Simulation summary

WPd4 [I4/mmm]
functional: r²SCAN
remark: without LO-TO splitting
highest zone-center phonon frequency: 204 cm-1

YWN3 [Pm]
functional: HSE
computed least direct gap: 1.92 eV
computed band gap with spin-orbit coupling: 1.93 eV
computed least direct gap with spin-orbit coupling: 1.93 eV

CsPbSbBr6 [P312]
functional: r²SCAN+rVV10
mean electron effective mass: 0.94 m_e

TlH2Br3 [C2/c]
functional: HSE
computed least direct gap: 4.78 eV
computed band gap with spin-orbit coupling: 4.30 eV
computed least direct gap with spin-orbit coupling: 4.45 eV

pyrochlore Lu2Ge2O7 [Fd-3m]
functional: r²SCAN+rVV10
computed smallest direct gap: 4.532 eV

Hf2SnS2Se4 [P3m1], at 3 GPa
functional: r²SCAN+D3(BJ)
mean electron effective mass: 0.43 m_e

AlB2-type TaB2 [P6/mmm]
functional: r²SCAN
interband ε2 (3 eV): 7.2
interband ε2 (5 eV): 9.6

SnSi5C6 [P-4m2]
functional: PET-MAD-S 1.6 (machine-learned potential)
bulk modulus: 195 GPa

D022 niobium trialuminide, at T = 600 K
functional: r²SCAN
cubic forces at classical thermal displacements percent of harmonic: 16
four phonon percent of heat carrying phonons scattering: 19
tunnelling percent of conductivity: 2

MgZnGeSe4 [I-4]
functional: PET-MAD-S 1.6 (machine-learned potential)
lowest optical phonon at the zone centre (negative if imaginary): 72.86 cm⁻¹

ZrNi2 [Fd-3m]
functional: r²SCAN
states at the Fermi level: 0.97 per eV per atom

MnSnS3 [Pnma], at T = 300 K
functional: r²SCAN+rVV10
remark: metallic, and in good metals electrons carry most of the heat; the lattice part leaves out scattering by electrons, so may be too high
lattice thermal conductivity within one 100 nm grain (a): 0.67 W/(m K)
lattice thermal conductivity within one 100 nm grain (b): 3.6 W/(m K)
lattice thermal conductivity within one 100 nm grain (c): 0.40 W/(m K)